compound, symmetry, case, functional, remark, formation energy per atom [eV/atom]
KCdSbTe3, P21/m, -, r2SCAN+rVV10, -, -0.6
NbSn3Se8, P-3m1, -, r2SCAN+rVV10, doubtful: it includes the strain energy of another functional's geometry, -0.5
BaAl2Si2, I4/mmm, -, GGA-PBEsol, -, -0.3
ZrFe6Al6, Immm, -, r²SCAN, -, -0.3
Sc4Pt2PdNi, R-3m, -, BEEF-vdW, doubtful: it includes the strain energy of another functional's geometry, -1.0
CuCo4InS8, F-43m, -, r²SCAN, -, -0.6
TaMoVCrC2, Pm, 2 + 2 superlattice, r²SCAN, -, -0.3
AcON, C2/m, -, r²SCAN, -, -2.3
weberite-type La3TaO7, -, -, r2SCAN+rVV10, -, -3.7
Ba3GeN, Pm-3m, -, LAK, -, -0.4
ScZn3GaO6, R3m, -, LDA, -, -2.3
Rb2Li2NpTe4, C2/m, -, r2SCAN+rVV10, -, -1.3